crystal & space group & functional & energy below which phonons contribute half of the electrical resistivity at 77 K [meV] \\
\hline
Lu₃NiGa₅ & P6̄2m, #189 & r²SCAN & 14 \\
SrAlSi & P6̄m2, #187 & r²SCAN & 12 \\
Ba₂BiSb₂ & Immm, #71 & PBEsol + spin-orbit coupling & 6.9 \\